Computed values

Crystal; Symmetry; Theory; Result
NbTaO5; C2/m; DFT-LDA; volume of the unit cell (Z = 4) 377.7 Å³
VNbCN; R3m; DFT (PBEsol); "unit-cell volume (hexagonal axes, 12 atoms) 117.4 Å³; volume per atom 9.781 Å³"